DFT results

At the DFT (r2SCAN) level, Sm2Hf2O5S2 (space group I4/mmm) shows an effective hole mass parallel to the ab plane of 0.49 m_e.
At the r2SCAN+U level, β-tungsten oxide (W10O29) shows a minimum W–O interatomic distance of 1.75 Å.
At the hybrid DFT (HSE06) level, ZnAgCu intermetallic (space group P3m1) shows a ΔH_f of 0.01 eV per atom.
At the DFT (r2SCAN) level, Sr2Au3In4Sn intermetallic (space group P-4m2) shows a C_abs/V of a small sphere in water (400–700 nm) of 19 μm²/μm³ and a C_abs/V of a small sphere in water (700–1350 nm) of 5.7 μm²/μm³.